DFT (r2SCAN) gives Ba6PtAu (P-31c, no. 163) an elastic constant C11 of 23.9 GPa, an elastic constant C12 of 8.0 GPa, an elastic constant C13 of 7.5 GPa, an elastic constant C33 of 28.7 GPa, an elastic constant C44 of 6.7 GPa and an elastic constant C15 of -0.9 GPa.

DFT (r2SCAN) gives MgZn3S4 (Pm, no. 6) an elastic constant C11 of 133 GPa, an elastic constant C12 of 44.1 GPa, an elastic constant C13 of 46.0 GPa, an elastic constant C22 of 115 GPa, an elastic constant C23 of 55.1 GPa and an elastic constant C33 of 115 GPa.

DFT (r2SCAN) gives La4AgCu6S10 (P-1) an elastic constant C11 of 88.1 GPa, an elastic constant C12 of 65.0 GPa, an elastic constant C13 of 56.7 GPa, an elastic constant C22 of 129 GPa, an elastic constant C23 of 55.2 GPa and an elastic constant C33 of 111 GPa.

r2SCAN+rVV10 gives AgC12N2H8Cl (C2, no. 5) an elastic constant C11 of 37.5 GPa, an elastic constant C12 of 10.2 GPa, an elastic constant C13 of 12.4 GPa, an elastic constant C22 of 34.4 GPa, an elastic constant C23 of 16.4 GPa and an elastic constant C33 of 22.8 GPa.

r2SCAN+rVV10 predicts that Ca2BiAs (P4/mmm, no. 123) (remark: elastically unstable) has an elastic constant C11 of 42.1 GPa, an elastic constant C12 of 83.6 GPa, an elastic constant C13 of 17.1 GPa, an elastic constant C33 of 109 GPa, an elastic constant C44 of 10.9 GPa and an elastic constant C66 of 3.9 GPa.

r2SCAN+U predicts that Ca4Al3CrSiBO14 (P1, no. 1) has an elastic constant C24 of 0.7 GPa, an elastic constant C25 of 0.2 GPa, an elastic constant C26 of -1.8 GPa, an elastic constant C34 of 1.6 GPa, an elastic constant C35 of -0.8 GPa and an elastic constant C36 of 4.1 GPa.

DFT (r2SCAN) predicts that FePd5Te (P4/mmm, no. 123) has an elastic constant C11 of 190 GPa, an elastic constant C12 of 113 GPa, an elastic constant C13 of 129 GPa, an elastic constant C33 of 190 GPa, an elastic constant C44 of 67.6 GPa and an elastic constant C66 of 60.7 GPa.

r2SCAN+rVV10 gives In2HfS3 (P2_1/m, no. 11) an elastic constant C11 of 40.0 GPa, an elastic constant C12 of 8.8 GPa, an elastic constant C13 of 21.2 GPa, an elastic constant C22 of 90.4 GPa, an elastic constant C23 of 14.4 GPa and an elastic constant C33 of 42.5 GPa.

DFT (r2SCAN) gives Ca4SnP (P4/mmm, no. 123) an elastic constant C11 of 70.8 GPa, an elastic constant C12 of 32.4 GPa, an elastic constant C13 of 15.4 GPa, an elastic constant C33 of 87.9 GPa, an elastic constant C44 of 17.3 GPa and an elastic constant C66 of 37.4 GPa.

r2SCAN+U and HSE06 predicts that NH4NaMnP2O7·3H2O (Cc) has an elastic constant C46 of 2.8 GPa.

r2SCAN+rVV10 predicts that As8Se9 (R-3m, no. 166) has an elastic constant C11 of 120 GPa, an elastic constant C12 of 31.6 GPa, an elastic constant C13 of 23.3 GPa, an elastic constant C33 of 34.3 GPa, an elastic constant C44 of 19.6 GPa and an elastic constant C14 of -10.2 GPa.

DFT (r2SCAN) predicts that BaCaCuF6 (Imma, no. 74) has an elastic constant C44 of 2.0 GPa, an elastic constant C55 of 23.4 GPa and an elastic constant C66 of 36.3 GPa.

DFT (r2SCAN) gives SrAl12 (I4/mmm, no. 139) an elastic constant C11 of 131 GPa, an elastic constant C12 of 37.9 GPa, an elastic constant C13 of 53.1 GPa, an elastic constant C33 of 114 GPa, an elastic constant C44 of 33.2 GPa and an elastic constant C66 of 21.9 GPa.

r2SCAN+rVV10 and r2SCAN gives AgCuGa2Te2Se2 (C2, no. 5) an elastic constant C44 of 28.1 GPa, an elastic constant C55 of 14.6 GPa, an elastic constant C66 of 30.4 GPa, an elastic constant C15 of 0.6 GPa, an elastic constant C25 of 0.8 GPa and an elastic constant C35 of 0.5 GPa.

r2SCAN+rVV10 predicts that C16H14N2O4Zn (P-1, no. 2) has an elastic constant C45 of 0.7 GPa, an elastic constant C46 of 0.3 GPa and an elastic constant C56 of 0.3 GPa.

DFT (r2SCAN) gives TlEuMo2O8 (P4/nnc, no. 126) an elastic constant C11 of 77.4 GPa, an elastic constant C12 of 26.5 GPa, an elastic constant C13 of 42.0 GPa, an elastic constant C33 of 106 GPa, an elastic constant C44 of 38.3 GPa and an elastic constant C66 of 26.3 GPa.

DFT (r2SCAN) gives PdBi (P2_1/c, no. 14) an elastic constant C44 of 23.0 GPa, an elastic constant C55 of 20.9 GPa, an elastic constant C66 of 28.0 GPa, an elastic constant C15 of 6.6 GPa, an elastic constant C25 of -6.7 GPa and an elastic constant C35 of -5.2 GPa.

DFT (r2SCAN) gives SrZn3Ga (I4mm, no. 107) an elastic constant C11 of 113 GPa, an elastic constant C12 of 15.2 GPa, an elastic constant C13 of 46.2 GPa, an elastic constant C33 of 86.3 GPa, an elastic constant C44 of 35.8 GPa and an elastic constant C66 of 23.8 GPa.

DFT (r2SCAN) predicts that Mg2Mn3VS8 (C2/m, no. 12) has an elastic constant C44 of 17.9 GPa, an elastic constant C55 of 25.1 GPa, an elastic constant C66 of 29.9 GPa, an elastic constant C15 of -10.2 GPa, an elastic constant C25 of 11.0 GPa and an elastic constant C35 of -3.4 GPa.

DFT (r2SCAN) predicts that Ag7Zn3Ga2 (Fmmm) has an elastic constant C11 of 148 GPa, an elastic constant C12 of 88.3 GPa, an elastic constant C13 of 58.9 GPa, an elastic constant C22 of 102 GPa, an elastic constant C23 of 94.9 GPa and an elastic constant C33 of 148 GPa.

DFT (r2SCAN) predicts that Sm3Si2O6Cl5 (C2/m, no. 12) has an elastic constant C46 of 0.7 GPa.

DFT (r2SCAN) gives MgAu4Al (C2/m) an elastic constant C11 of 180 GPa, an elastic constant C12 of 117 GPa, an elastic constant C13 of 99.7 GPa, an elastic constant C22 of 133 GPa, an elastic constant C23 of 115 GPa and an elastic constant C33 of 160 GPa.

DFT (r2SCAN) predicts that Sr2TaN3 (C2/c, no. 15) has an elastic constant C11 of 131 GPa, an elastic constant C12 of 41.8 GPa, an elastic constant C13 of 39.8 GPa, an elastic constant C22 of 157 GPa, an elastic constant C23 of 50.6 GPa and an elastic constant C33 of 144 GPa.

r2SCAN+rVV10 predicts that Ag3BiTe4 (Pmn2_1, no. 31) has an elastic constant C44 of 5.9 GPa, an elastic constant C55 of 5.0 GPa and an elastic constant C66 of 4.3 GPa.

DFT (r2SCAN) gives Bi2O2(BO3) (Cmc2_1, no. 36) an elastic constant C44 of 42.9 GPa, an elastic constant C55 of 33.0 GPa and an elastic constant C66 of 50.3 GPa.

DFT (r2SCAN) predicts that SrMnZrN3 (P21/m) has an elastic constant C46 of 26.9 GPa.

DFT (r2SCAN) gives Ba4Mg3Ag2 (C2/m, no. 12) an elastic constant C44 of 10.5 GPa, an elastic constant C55 of 8.4 GPa, an elastic constant C66 of 13.3 GPa, an elastic constant C15 of 0.4 GPa, an elastic constant C25 of -2.5 GPa and an elastic constant C35 of 1.1 GPa.

r2SCAN+rVV10 gives Ba3ScBi3 (P21/c) an elastic constant C46 of 0.6 GPa.

DFT (r2SCAN) gives CaYNi4 (F-43m, no. 216) an elastic constant C11 of 159 GPa, an elastic constant C12 of 93.0 GPa and an elastic constant C44 of 52.9 GPa.

DFT (r2SCAN) gives Ag2SbAsS4 (Imma, no. 74) an elastic constant C11 of 108 GPa, an elastic constant C12 of 60.6 GPa, an elastic constant C13 of 55.1 GPa, an elastic constant C22 of 102 GPa, an elastic constant C23 of 62.0 GPa and an elastic constant C33 of 113 GPa.

DFT (r2SCAN) gives SrZr3N4 (R-3m, no. 166) an elastic constant C11 of 398 GPa, an elastic constant C12 of 108 GPa, an elastic constant C13 of 110 GPa, an elastic constant C33 of 397 GPa, an elastic constant C44 of 138 GPa and an elastic constant C14 of -17.2 GPa.

DFT (r2SCAN) predicts that Ca2Ni7GaP3 (I-4m2, no. 119) has an elastic constant C11 of 240 GPa, an elastic constant C12 of 55.2 GPa, an elastic constant C13 of 117 GPa, an elastic constant C33 of 217 GPa, an elastic constant C44 of 77.6 GPa and an elastic constant C66 of 30.6 GPa.